Simulation summary

| Crystal | Space group | Method | Wavelength of the dip in reflectivity [nm] | Minimum reflectance of the dip [%] |
|---|---|---|---|---|
| Ru₃W | P6₃/mmc | DFT (r2SCAN) | 670 | 59 |
| CNPt₂V₄ | P3̄m1 | DFT (r2SCAN) | 720 | 60 |